DFT results

When Ti2Ni3CuGa2 [P3m1] is calculated with DFT-r2SCAN, the average DOS within approximately ±0.4 eV of the Fermi level is 0.530 states/eV per atom. We ran DFT (LDA) on WSi7C8 [P3m1] and found that its average DOS within approximately ±0.4 eV of the Fermi level is 0.121 states/eV per atom. When ZrPt2Ge3 [I4/mmm] is calculated with DFT-PBEsol, the average DOS within approximately ±0.4 eV of the Fermi level is 0.388 states/eV per atom. We ran DFT-HSE06 on platinum replacing iridium (PtIr) (4-fold site) in Mg2Ir5AlB2 [P4/mbm] (substitution level 1/20) and found that its average DOS within approximately ±0.4 eV of the Fermi level is 0.182 states/eV per atom. We ran DFT-PBEsol on Ca2RhIn3 [P63/mmc] and found that its average DOS within approximately ±0.4 eV of the Fermi level is 0.511 states/eV per atom, its G_Hill is 37.26 GPa, its polycrystalline Young's modulus (Hill) is 94.27 GPa, its elastic stiffness constant C11 is 103.6 GPa, its elastic stiffness constant C12 is 43.01 GPa and its elastic stiffness constant C13 is 44.28 GPa. We ran DFT-r2SCAN on rhodium replacing titanium (RhTi) in C54-titanium disilicide (doped with 25% rhodium) and found that its average DOS within approximately ±0.4 eV of the Fermi level is 0.346 states/eV per atom. When carbon replacing nitrogen (CN) (site 2 of 8) in Hf3Zr4TiN8 [P3m1] (doped with 4.17% carbon) is calculated with optB86b-vdW, the average DOS within approximately ±0.4 eV of the Fermi level is 0.280 states/eV per atom. When VRh3 [R-3m] is calculated with DFT-PBEsol, the average DOS within approximately ±0.4 eV of the Fermi level is 0.743 states/eV per atom. We ran vdW-DF-cx on a neutral vacancy on the molybdenum sublattice (VMo) in HfZrMoN3 [P-6m2] (48-atom supercell) and found that its average DOS within approximately ±0.4 eV of the Fermi level is 0.494 states/eV per atom. We ran DFT (LDA) on InAl3B2As6 [P3m1] (on the lattice of InAl3B2P6) and found that its average DOS within approximately ±0.4 eV of the Fermi level is 0.080 states/eV per atom. When Cu2ZnGaTe4 [C2] is calculated with DFT-PBEsol, the average DOS within approximately ±0.4 eV of the Fermi level is 0.411 states/eV per atom and the configurational energy (I-42m ordering taken as zero) is -1.333 meV per atom. When oxygen replacing nitrogen (ON) in Ca3MgN [Pm-3m] (substitution level 1/7) is calculated with DFT (LDA), the average DOS within approximately ±0.4 eV of the Fermi level is 0.666 states/eV per atom.